Simulation summary

HSE12+SOC run on tetragonal CuHfTa in P4/mmm finished: unit cell volume = 105.4 Å³, number of formula units Z = 2
PBE run on InMo3 in Fm-3m finished: unit cell volume (16 atoms) = 271.2 Å³
r2SCAN run on pyrochlore praseodymium stannate finished: unit cell volume (88 atoms) = 1215 Å³
HSE06+D3 run on monoclinic Se4SnTi in P2/c finished: unit cell volume = 297.5 Å³, number of atoms in the cell = 12, volume per atom = 24.79 Å³
r2SCAN run on rhombohedral Al2CaO6Zr in R32 finished: unit cell volume (hexagonal axes) = 294.7 Å³, number of atoms in the cell = 30
r2SCAN run on tetragonal Ge2Rh2Sr in I4/mmm finished: unit cell volume = 190.7 Å³, number of atoms in the cell = 10
PET-OMat-S (machine-learned potential) run on trigonal N2TaV in P3m1 finished: unit cell volume (Z = 1) = 48.38 Å³
LDA run on rhombohedral Al3Co4La in R-3m finished: unit cell volume (hexagonal axes) = 328.5 Å³, number of atoms in the cell = 24, volume per atom = 13.69 Å³